DFT-r2SCAN predicts that NiPt3Al4 in R3, #146 has an absorption cross section per unit volume of a small sphere in water from 400 to 700 nm of 13 μm²/μm³ and an absorption cross section per unit volume of a small sphere in water from 700 to 1350 nm of 3.9 μm²/μm³.
DFT-r2SCAN predicts that Pt3Ag7 in C2/m, #12 has an absorption cross section per unit volume of a small sphere in water from 400 to 700 nm of 22 μm²/μm³ and an absorption cross section per unit volume of a small sphere in water from 700 to 1350 nm of 5.3 μm²/μm³.
DFT-r2SCAN predicts that Y2Rh6P in Fm-3m, #225 has an absorption cross section per unit volume of a small sphere in water from 400 to 700 nm of 15 μm²/μm³ and an absorption cross section per unit volume of a small sphere in water from 700 to 1350 nm of 5.5 μm²/μm³.
DFT-r2SCAN gives Sc4PtSnO in Cmcm, #63 an absorption cross section per unit volume of a small sphere in water from 400 to 700 nm of 17 μm²/μm³ and an absorption cross section per unit volume of a small sphere in water from 700 to 1350 nm of 6.0 μm²/μm³.
DFT-r2SCAN predicts that Sr2CuAu4Si3 in P-4m2, #115 has an absorption cross section per unit volume of a small sphere in water from 400 to 700 nm of 20 μm²/μm³ and an absorption cross section per unit volume of a small sphere in water from 700 to 1350 nm of 7.8 μm²/μm³.
DFT-r2SCAN predicts that Zr9Ni2P4 in P4/mbm has an absorption cross section per unit volume of a small sphere in water from 400 to 700 nm of 15 μm²/μm³ and an absorption cross section per unit volume of a small sphere in water from 700 to 1350 nm of 5.8 μm²/μm³.
DFT-r2SCAN predicts that Sr2Ga3Al5 in P-4m2, #115 has an absorption cross section per unit volume of a small sphere in water from 400 to 700 nm of 9.4 μm²/μm³ and an absorption cross section per unit volume of a small sphere in water from 700 to 1350 nm of 4.7 μm²/μm³.
DFT-r2SCAN gives Sr2Cu3AgGa4 in P-4m2, #115 an absorption cross section per unit volume of a small sphere in water from 400 to 700 nm of 31 μm²/μm³ and an absorption cross section per unit volume of a small sphere in water from 700 to 1350 nm of 3.8 μm²/μm³.
DFT-r2SCAN gives Zn2In in P63/mmc an absorption cross section per unit volume of a small sphere in water from 400 to 700 nm of 4.1 μm²/μm³ and an absorption cross section per unit volume of a small sphere in water from 700 to 1350 nm of 1.1 μm²/μm³.
DFT-r2SCAN predicts that Ba4CdIn in P4/mmm, #123 has an absorption cross section per unit volume of a small sphere in water from 400 to 700 nm of 39 μm²/μm³ and an absorption cross section per unit volume of a small sphere in water from 700 to 1350 nm of 8.6 μm²/μm³.
DFT-r2SCAN predicts that Sr2ZnIn in Fm-3m has an absorption cross section per unit volume of a small sphere in water from 400 to 700 nm of 29 μm²/μm³ and an absorption cross section per unit volume of a small sphere in water from 700 to 1350 nm of 8.2 μm²/μm³.
DFT-r2SCAN gives NbMo5 in Cmmm an absorption cross section per unit volume of a small sphere in water from 400 to 700 nm of 9.6 μm²/μm³ and an absorption cross section per unit volume of a small sphere in water from 700 to 1350 nm of 3.9 μm²/μm³.
DFT-r2SCAN predicts that V4P2N in Pbam, #55 has an absorption cross section per unit volume of a small sphere in water from 400 to 700 nm of 15 μm²/μm³ and an absorption cross section per unit volume of a small sphere in water from 700 to 1350 nm of 4.1 μm²/μm³.
DFT-r2SCAN gives Fe4Pt5Ag in P4/mmm, #123 an absorption cross section per unit volume of a small sphere in water from 400 to 700 nm of 13 μm²/μm³ and an absorption cross section per unit volume of a small sphere in water from 700 to 1350 nm of 5.2 μm²/μm³.
DFT-r2SCAN gives NbFeIrGa in F-43m, #216 an absorption cross section per unit volume of a small sphere in water from 400 to 700 nm of 8.2 μm²/μm³ and an absorption cross section per unit volume of a small sphere in water from 700 to 1350 nm of 3.9 μm²/μm³.